DFT results

r2SCAN predicts that Al₂Cr₃O₁₂ in R-3 has a cell volume V (hexagonal axes, Z = 6) of 1422 Å³ and a volume per atom of 13.94 Å³.

PBEsol gives KYCrO₃ in Imm2 (remark: not the ground state) a unit cell volume of 157.9 Å³ and a number of atoms in the cell of 12.